DFT results

crystal; symmetry; functional; conventional cell volume (Z = 1) [Å³]; volume per atom [Å³]
Ca2EuNi6Zn9; P6/mmm, No. 191; PBE+U; 289.8; 16.10